Computed values

Compound, Symmetry, Theory, Result
orthorhombic Ge4 O9 Ra1, Pna2₁, "derived from HSE06, and from the study of self-trapping (r2SCAN, with the carrier's self-interaction removed), with any spin-orbit correction", "computed bandgap with any SOC correction, minus the depth of the hole polaron level 2.29 eV"
cubic Ag1 Cu4 Dy1, F4̄3m, r²SCAN, lightness in the CIE L*a*b* color space 82; a* -5; b* (CIELAB color) 7; chroma in the CIE L*a*b* colour space 8